Computed values

AlGaN₂(010) [wurtzite (10-10)] covered by V₃B₄(001)
functional: r2SCAN+rVV10
shortest nearest-neighbor distance across the interface: 1.99 Å
interface dipole Δ: -0.64 eV

MgSiAs₂(110) covered by Mg(0001)
functional: r2SCAN+rVV10
shortest nearest-neighbor distance across the interface: 2.68 Å
interface dipole Δ: -0.440 eV